Simulation summary

formula  space group  method  result
monoclinic C4NbSi3  No. 8  GFN1-xTB (tight binding)  unit cell volume (16 atoms) 190.4 Å³; volume per atom 11.90 Å³
monoclinic GeRbS3Tl  No. 12  r²SCAN+rVV10  unit cell volume (24 atoms) 678.5 Å³
tetragonal IrOs3Ta12  No. 139  MACE-MPA-0 (machine-learned potential)  unit cell volume 549.8 Å³; number of formula units Z 2
TiSi2Se6  P-31m  MS1  unit cell volume (9 atoms) 186.3 Å³
tetragonal AgTi4  No. 139  r²SCAN+rVV10  unit cell volume (Z = 2) 170.2 Å³; volume per atom 17.02 Å³
HAlO2  Pmn21  MACE-MPA-0 (machine-learned potential)  unit cell volume 58.35 Å³; number of atoms in the cell 8
YSc7In8Se16  C2/m  HSEsol  unit cell volume 1599 Å³; number of atoms in the cell 64
scheelite-type O4RbTc  No. 88  PBE  unit cell volume 477.1 Å³; number of atoms in the cell 24